NaMnCl3 in R-3, (0001) surface
functional: r²SCAN+U+rVV10
valence band maximum below the vacuum level: 7.6 eV